Calculated properties

Compound	Symmetry	Case	measured	Method	Sommerfeld parameter γ [mJ/(mol K²)]
Mn3Si	Pmmn	(100) surface, 4.1 Å film	-	PBEsol+DMFT	55.12
Ni3Ga	I4/mmm, no. 139	-	Ni3Ga (Cu3Au type, Pm-3m): Sommerfeld coefficient 24 mJ/(mol K²)	PBEsol+DMFT	14.924
VMoN	P4/nmm, no. 129	-	-	PBEsol+DMFT	5.214
Ti2Br4ICl	Pm	-	-	PBEsol+DMFT	36.632
SrNbO3	I4/mcm	(100) surface, 5.7 Å film	-	PBEsol+DMFT	13.960
RuWO5	Pmma, no. 51	(100) face, 7.7 Å thick film	-	PBEsol+DMFT	7.651
Cs2NiRhS4	P2/c, no. 13	-1% uniaxial deformation along [010]	-	PBEsol+DMFT	32.672
ScFeSi	P4/nmm	(100) surface, 5.8 Å film	-	PBEsol+DMFT	13.788
Cr2Ru3Sn	P4/mmm, no. 123	-	-	PBEsol+DMFT	42.840
K2YRuO6	Fm-3m, no. 225	-	-	PBEsol+DMFT	16.72
Mg2CoCd3	R-3m, no. 166	-	-	PBEsol+DMFT	17.670
MgVIrZn	F-43m, no. 216	-	-	PBEsol+DMFT	1.036
Ti4CdSb	P-6m2	-	-	PBEsol+DMFT	21.642
Zr3TiBi2Sb2	P3m1	-	-	PBEsol+DMFT	8.544
Ni2SnSb	P-6m2, no. 187	-	-	PBEsol+DMFT	5.632
Ta2Ti2CN3	Pm	on the lattice of Ta2W2CN3	-	PBEsol+DMFT	17.664